r²SCAN gives the (201) surface of L10 CoNi (space group P4/mmm) a surface energy per unit area of 2.5 J/m^2.
r²SCAN gives Ba4Cu3O6Se (space group Im-3m) an unscreened Drude plasma energy of 2.28 eV, a solar absorptance of an opaque sample of 79 %, a VLT (10 nm film) of 84 % and an interband ε<sub>2</sub> averaged over 800–2500 nm of 4.6.